DFT results

formula & symmetry & system & method & remark & result \\
\hline
amorphous Nb2O5 & - & F on O's site, mean over sites & HSE & this method failed its lab check; a learned potential made the glass; the carrier often lies away from the defect & (+/−) thermodynamic transition level above the valence band edge 3.92 eV; (+/−) thermodynamic transition level below the conduction band edge 0.39 eV \\
BaSr$_{4}$Au$_{2}$O$_{8}$ & I4/mmm & gold vacancy (VAu) & r²SCAN with HSE06 band edges & - & (−/2−) thermodynamic transition level above the valence band edge 1.59 eV; (−/2−) thermodynamic transition level below the conduction band edge 1.42 eV; (2−/3−) thermodynamic transition level above the valence band edge 2.07 eV; (2−/3−) thermodynamic transition level below the conduction band edge 0.94 eV \\
Ba2TiS4 & Pnma & interstitial Ti & r²SCAN+rVV10 with HSE06 band edges & From another starting structure this defect rearranged the whole cell, so a lower form exists, its energies are upper limits, and its levels may be wrong & (4+/3+) thermodynamic transition level above the valence band edge 0.54 eV; (4+/3+) thermodynamic transition level below the conduction band edge 2.42 eV; (3+/2+) thermodynamic transition level above the valence band edge 1.21 eV; (3+/2+) thermodynamic transition level below the conduction band edge 1.74 eV; (2+/+) thermodynamic transition level above the valence band edge 2.07 eV; (2+/+) thermodynamic transition level below the conduction band edge 0.89 eV \\
YScO3 & Ibca & F on O's site, site 16f at 0.11 0.15 0.87 & r²SCAN with HSE06 band edges & - & (+/0) thermodynamic transition level above the valence band edge 4.60 eV; (+/0) thermodynamic transition level below the conduction band edge 1.01 eV \\
CsCdAsSe$_{3}$ & P2$_{1}$/c & cesium vacancy (VCs) & r²SCAN+rVV10 with HSE06 band edges & further charges may be stable & (0/−) thermodynamic transition level above the valence band edge 0.55 eV; (0/−) thermodynamic transition level below the conduction band edge 2.28 eV \\
scheelite-type barium molybdate & - & lanthanum substitutional on barium (LaBa) & r²SCAN with HSE06 band edges & further charges may be stable & (+/0) thermodynamic transition level above the valence band edge 4.24 eV; (+/0) thermodynamic transition level below the conduction band edge 1.34 eV \\
4H-silicon carbide & - & scandium–boron defect pair (ScSi–BSi) & HSE & - & (0/−) thermodynamic transition level above the valence band edge 0.82 eV; (0/−) thermodynamic transition level below the conduction band edge 2.32 eV; (−/2−) thermodynamic transition level above the valence band edge 1.46 eV; (−/2−) thermodynamic transition level below the conduction band edge 1.68 eV \\
2H-CuScO2 & P63/mmc & Mg on Cu's site & r²SCAN with HSE06 band edges & further charges may be stable & (+/−) thermodynamic transition level above the valence band edge 2.55 eV; (+/−) thermodynamic transition level below the conduction band edge 1.11 eV \\
Ga$_{3}$AlO$_{6}$ & R$\bar{3}$ & oxygen vacancy (VO), site 18f at 0.01 0.7 0.12 & HSE & further charges may be stable & (2+/0) thermodynamic transition level above the valence band edge 3.34 eV; (2+/0) thermodynamic transition level below the conduction band edge 1.95 eV \\
Ti$_{2}$Rh$_{2}$SbAs & Pm & oxygen substitutional on arsenic (OAs), site 1a at 0.25 0 0.24 & HSE & - & (−/2−) thermodynamic transition level above the valence band edge 0.78 eV; (−/2−) thermodynamic transition level below the conduction band edge 0.72 eV; (2−/3−) thermodynamic transition level above the valence band edge 1.15 eV; (2−/3−) thermodynamic transition level below the conduction band edge 0.35 eV \\
strontium stannate & Imma & interstitial hydrogen atom (H$_{\mathrm{i}}$) & HSE & The perfect crystal gains by a distortion that a defect or a carrier set off in another calculation, so it is probably unstable at 0 K, and these numbers are for the undistorted form & (+/0) thermodynamic transition level above the valence band edge 3.45 eV; (+/0) thermodynamic transition level below the conduction band edge 0.02 eV \\
rutile germanium oxide & P4$_{2}$/mnm & vacancy–vacancy defect pair (VO–VO) & r²SCAN & at or just beyond a band edge in HSE06 & (0/2−) thermodynamic transition level above the valence band edge 3.11 eV \\